{"compound": "Rb2LiGaF6", "space_group": "Fm-3m", "method": "r²SCAN, harmonic", "r2SCAN ratio of the top to the bottom of the first phonon gap (1 if gapless)": 1.05, "DFT-r2SCAN zero point energy [meV/atom]": 43.6, "vibrational entropy S_vib at 298 K (r2SCAN) [J/(mol K)]": 276, "lattice specific heat at 298 K in the harmonic approximation (r2SCAN) [J/(mol K)]": 220}
{"compound": "tetragonal BiOI", "space_group": "P4/nmm", "method": "r²SCAN+rVV10, harmonic", "r2SCAN ratio of the top to the bottom of the first phonon gap (1 if gapless)": 1.49, "DFT-r2SCAN zero point energy [meV/atom]": 32.3, "vibrational entropy S_vib at 298 K (r2SCAN) [J/(mol K)]": 114.3}